First-principles data

Rb6As2Te7 in P-1 was studied in DFT-HSE06, where its calculated smallest valence-to-conduction band separation at the same k-point equals 1.21 eV.
AcHCl2 in No. 194 was studied in DFT-HSE06, where its calculated smallest valence-to-conduction band separation at the same k-point equals 6.17 eV, its crystal density equals 4.52 g/cm^3 and its decomposition energy ΔEd (compound minus competing phases) equals -7 meV atom⁻¹.